{"formula": "MnZrO3", "sg": "R3c", "xc": "HSE06 (on a learned potential's structures, which DFT didn't relax again where its forces were small, with any size correction from that potential's own relaxations, and in HSE06's lattice)", "remark": "here with no correction for the supercell's size", "V_O diffusion barrier E_mig for transport in all three directions at the HSE06 level [eV]": 0.73}